Computed values

When AuCuIn2 (P-3m1, #164) is calculated with PBEsol, the unit cell volume (Z = 1) is 80.10 Å³.

We ran r2SCAN on NTaZr (P4/nmm, #129) and found that its unit cell volume is 170.5 Å³ and its number of atoms in the cell is 12.